| formula | symmetry | functional | shear modulus G [GPa] | Young's modulus [GPa] |
|---|---|---|---|---|
| Sr4H4I3Cl | Pmm2 | r2SCAN+rVV10 | 18.3 | 45.4 |
| NaAgHg2F6 | R3 | r2SCAN+rVV10 | 12 | 33 |
| Mg4NiO5 | I4/m | r2SCAN+U | 130 | 312 |
| Cd2VO3(PO4) | P21 | r2SCAN+U | 27 | 70 |